First-principles data

| Formula | Space group | Method | Remark | Total spin moment per formula unit [μB] |
|---|---|---|---|---|
| Gd3Si2 | P4/mbm | LDA | another spin order may be lower | 21.85 |
| Pt7Ni2 | P-31m | vdW-DF-cx | other calculations of this phase find no net moment | 3.32 |
| GeSi4C5 | I-4 | HSE06 | - | 0.00 |
| Ag3VF7 | Cm | PBEsol | another spin order may be lower | 1.00 |
| K2Ti7Cr2O19 | C2/m | r2SCAN | another spin order may be lower | 3.99 |
| Mn5Cr4O12 | P-1 | r2SCAN+U | - | 4.00 |
| Ni3Pt5P3 | I41md | r2SCAN | - | 0.00 |
| MgIr2O6 | P4_2/mnm | r2SCAN | - | 0.00 |